{"compound": "orthorhombic La3Zn2Ga", "space_group": "Cmmm, No. 65", "system": "(100) facet, t_film = 7.8 Å", "method": "DFT-PBEsol", "work function Φ [eV]": 3.2}
{"compound": "Se-Te-Ge glass (37 at.% Te and 25 at.% Ge, balance Se)", "method": "DFT-r2SCAN", "remark": "a learned potential made the glass", "static dielectric constant": 14.172}
{"compound": "Ba(OH)2·3H2O", "space_group": "Pnma", "method": "r2SCAN+rVV10 shifted to the HSE06 gap", "n_∞": 1.58, "clamped-ion dielectric permittivity ε(∞)": 2.48, "refractive index at 589 nm": 1.59, "long-wavelength birefringence": 0.016, "Δn at 589 nm": 0.016, "ν_d": 71}
{"compound": "orthorhombic FeCo2Sn3", "space_group": "Pmma, No. 51", "method": "DFT-r2SCAN", "max. atomic moment [μB]": 2.66, "saturation magnetisation μ_0M_s [T]": 0.00, "modulus of the electron spin polarization P(E_F) [%]": 0.00}
{"compound": "tetragonal LiCuSc2S4", "space_group": "I-42m, No. 121", "method": "SevenNet-0 (machine-learned potential)", "minimum optical phonon frequency ω_min at the Γ point (imaginary modes negative) [cm-1]": 73.01}
{"compound": "aragonite CaCO3", "method": "DFT-r2SCAN", "maximum polar-mode LO frequency ω_LO [cm-1]": 1601}
{"compound": "LiH2F3", "space_group": "Pnma", "method": "r2SCAN+rVV10 shifted to the HSE06 gap", "RI at 589 nm (along a)": 1.38, "index of refraction for b-polarized light (589 nm)": 1.32, "refractive index at 589 nm for light polarized along c": 1.37}
{"compound": "trigonal ZrMo2SiC4", "space_group": "P3m1, No. 156", "system": "+0.5% (10-10) biaxial strain", "method": "r2SCAN-L", "average DOS within approximately ±0.2 eV of the Fermi level [states/eV per atom]": 0.340}